formula & space group & case & functional & ρ_ph(77 K) from Ziman's formula (r2SCAN, with any SOC correction) [uOhm cm] \\
\hline
tetragonal HfAl3 & I4/mmm & spin-orbit: if heavy & the Boltzmann equation for a metal (r2SCAN, scaled by Ziman's formula, with PBEsol's spin-orbit correction) & 1.55 \\
orthorhombic HfIrSi & Pnma & - & the Boltzmann equation for a metal (r2SCAN, scaled by Ziman's formula, with PBEsol's spin-orbit correction) & 25.21 \\
rhombohedral ReOs3Si4 & R3 & - & the Boltzmann equation for a metal (r2SCAN, scaled by Ziman's formula, with PBEsol's spin-orbit correction) & 13.95 \\